DFT results

At the r²SCAN+rVV10 level, CuPd (110) on a WC-ended ditungsten carbide (110) substrate shows a work of interfacial separation per unit area of 3.94 J m⁻², an interfacial work of adhesion (bounded above by 2γ of the metal) of 3.90 J m⁻², a Young's contact angle of 0 degrees and a metal–substrate distance of 1.47 Å.

According to DFT (r2SCAN), monoclinic AgO2Sr (space group #12) has a one-dimensional rms displacement of Ag atoms at 0 K of 0.041 Å, a one-dimensional rms displacement of Sr atoms at 0 K of 0.041 Å and a one-dimensional rms displacement of O atoms at 0 K of 0.060 Å.

According to r²SCAN+rVV10, bobierrite (Mg3(PO4)2·8H2O) has a K_0 of 54 GPa.

According to DFT (r2SCAN), tetragonal AuCuZr (space group #107) has a Zr-4d N(E_F) per eV per Zr atom of 0.69, a Cu-3d N(E_F) per eV per Cu atom of 0.062 and an Au-5d N(E_F) per eV per Au atom of 0.054.

According to DFT (r2SCAN), hexagonal Ca2Ga6Y (space group #191) has a calculated E_g of 0.00 eV.

According to DFT (r2SCAN), a nitrogen atom occupying an oxygen site in a-Sc2O3 (averaged over sites) (remark: the same calculation in HSE06 failed its lab check; a learned potential made the glass) has a charge-state transition level (+/0) referenced to the VBM of 1.32 eV, a charge-state transition level (0/−) referenced to the VBM of 1.20 eV and a charge-state transition level (+/−) referenced to the VBM of 1.26 eV.

According to DFT (r2SCAN), the monoclinic Cu2MgSe3SiTe (010) surface (space group #8) (16.3 Å slab) has a surface formation energy of 0.54 J m⁻².

At the r²SCAN+rVV10 level, orthorhombic AlMgSbTe (space group #31) shows a smallest principal value of the conduction-band effective mass tensor of 0.25 m0, a maximum directional electron effective mass of 0.60 m0, an energy separation to the next conduction band at the CBM of 0.33 eV, a minimum CB to CB+1 separation ΔE_min around the CBM of 0.00 eV, an energy separation between the CBM and the opposite-spin conduction band edge of 0.00 eV and a smallest principal effective mass of holes of 0.15 m0.

At the r²SCAN+U level, tetragonal Br6Cl2FeLi6 (space group #139) shows an electron DOS effective mass of 15 m0, a conduction-band effective DOS at 300 K of 1.5e+21 cm⁻³, an energy distance to the next-lowest conduction band with the same spin orientation of 0.20 eV, a hole mass of 45 m0, a m_dh* of 15 m0 and a N_v at 300 K of 1.5e+21 cm⁻³.

According to DFT (PBEsol), orthorhombic Ca6GeO2Si (space group #44) has a ΔE_f of -1.59 eV/atom.

According to DFT (r2SCAN), hexagonal HfInPt2 (space group #194) has a first-neighbor distance r(Pt–In) of 2.69 Å and a first-neighbor distance r(Pt–Hf) of 2.92 Å.

According to DFT (r2SCAN), orthorhombic CdPt2Sr2 (space group #71) has an elastic stiffness C11 of 121 GPa, an elastic stiffness C12 of 70.9 GPa, an elastic stiffness C13 of 46.3 GPa, an elastic stiffness C22 of 108 GPa, an elastic stiffness C23 of 37.0 GPa and an elastic stiffness C33 of 96.8 GPa.

According to DFT (r2SCAN), Sr3AgAl3Ge2 (space group P-62m) has a Sr-4d N(E_F) per eV per Sr atom of 0.16, an Ag-4d N(E_F) per eV per Ag atom of 0.048, an Al-3p N(E_F) per eV per Al atom of 0.18, a Ge-4s N(E_F) per eV per Ge atom of 0.030 and a Ge-4p N(E_F) per eV per Ge atom of 0.21.

According to DFT (r2SCAN), the trigonal Co4Fe3Ge2 (0001) surface (space group #164) (terminated by a half-occupied layer of Ge over Co and Fe) has an average surface energy of 2.27 J m⁻² and an azimuthally averaged mean surface stress (tensile > 0) of 2.0 N/m.

According to GW (G0W0 from r²SCAN), trigonal BrH3Sr2 (space group #164) has a calculated E_g of 4.05 eV.

At the rVV10 level, triclinic C2H7N3Se2 (space group #2) shows a cell volume per atom of 10.7 A^3/atom.